First-principles data

According to r2SCAN+rVV10, SrTe3O8 (P42/m) has a total magnetic moment per atom of 0.00 μB per atom.
At the r2SCAN with HSE06 band edges level, a substitutional molybdenum impurity at the arsenic site in alpha-aluminum arsenate shows a PL band width W(300 K) for hole capture by the 0 state of 0.85 eV.
According to r2SCAN meta-GGA, the zirconium iron cobalt germanide ZrFeCoGe2 (#119) has a total magnetic moment per atom of 0.00 μB per atom.
According to r2SCAN+U shifted to the HSE06 gap, the cobalt gold fluoride CoAuF5 (#15) has a static refractive index n(0) of 1.85, a high-frequency dielectric constant of 3.44, an index of refraction n for 589 nm light of 2.31, a static electronic birefringence of 0.456, a refractive-index anisotropy at 589 nm of 1.007 and an E_onset (direct absorption, α = 1/μm) of 2.13 eV.
At the r2SCAN and r2SCAN+rVV10 level, BaYAlSe4 (P21/m) (remark: has imaginary modes) shows a high-frequency dielectric constant of 5.79, a refractive index of 2.41, a linear birefringence of 0.092, a reflectivity below the band gap of 0.170, an α_e of 28.4 Å³ per formula unit and an ω_LO,max of 425 1/cm.
At the HSE06 hybrid DFT level, the Pt-Fe-Co compound PtFeCo6 (#65) shows a DOS near E_F (about ±0.2 eV) of 0.272 states/eV per atom, an electron spin polarization in an energy window around E_F of -28.81 % and a largest on-site spin moment of 3.378 μ_B.
At the r2SCAN meta-GGA level, SrSnZr2O6 (R3) shows an isotropic shear modulus μ (Hill approximation) of 35.29 GPa, a Hill-averaged Young's modulus of 91.70 GPa, a single-crystal elastic constant C11 of 186.2 GPa, a single-crystal elastic constant C12 of 92.93 GPa and a single-crystal elastic constant C13 of 47.20 GPa.
According to r2SCAN+rVV10 shifted to the HSE06 gap, C3HO6Tb (#62) (remark: 4f levels left out) has an E_onset (direct absorption, α = 1/μm) of 5.13 eV, a theoretical absorption edge offset above E_g of 0.14 eV, an E_onset (direct absorption, α = 10/μm) of 6.04 eV, a direct optical absorption coefficient α at λ = 589 nm of 0.00 per μm and an ideal solar conversion efficiency of a 0.5 micron thick PV cell without phonon-assisted absorption of 0.0 %.
When PdSe2 (distorted pyrite-type orthorhombic, Pbca) is measured, the density is 6.77 g/cm³. According to r2SCAN+rVV10, palladium diselenide (#14) has a formation energy relative to the convex hull of 10 meV atom⁻¹, an E_coh of 3.60 eV per atom and a volumetric mass density of 6.68 g/cm³.
At the DFT (PBEsol) level, KUCuTe3 (Cmcm) (remark: without LO-TO splitting) shows an ω_max(Γ) of 172 1/cm.
At the r2SCAN+rVV10 level, C30H10Eu4O26 (#2) shows a formation energy relative to the convex hull of 142 meV atom⁻¹, an E_coh of 5.89 eV per atom and a volumetric mass density of 3.09 g/cm³.
At the r2SCAN+rVV10 level, glassy Si-H (42 at.% H, balance Si, density 2.048 g/cm³) (remark: a learned potential made the glass) shows a k_min(300 K) in the Cahill-Pohl model of 1.1 W/m-K, a high-temperature minimum thermal conductivity (Cahill model) of 1.4 W/m-K, a longitudinal sound velocity v_l of 6.68 km/s and a transverse elastic wave velocity of 3.67 km/s.
At the r2SCAN meta-GGA level, the (100) face of lithium copper silicide LiCu2Si (#225) (LiSi-terminated, with 2 Cu beneath) shows a work function Φ of 3.63 eV.
According to r2SCAN meta-GGA, Ce2Ni7P4 (Pmn21) has a highest spin moment in any atom-centred sphere of 0.59 μ_B, an average spin splitting in the highest 1 eV of occupied states of 0.010 eV, a mean spin splitting ⟨ΔE_s⟩ of the empty bands (lowest 1 eV) of 0.008 eV, a highest degree of spin polarisation of an electric current of 6 % and an energy change from the most favourable altermagnetic order to the most favourable competing order of 1.2 meV per magnetic atom.
According to PET-MAD-S 1.6 (machine-learned potential), the scandium ruthenium phosphide ScRu2P2 (#139) (remark: without LO-TO splitting) has an ω_max(Γ) of 464 1/cm.
At the r2SCAN+rVV10 level, the cesium lithium plutonium selenide Cs3LiPu2Se6 (#12) shows a saturation magnetization of 0.24 T.